r2SCAN+rVV10, from the optical spectrum gives Cd1 Hg2 Se1 [#123] an intraband plasma frequency of 4.98 eV.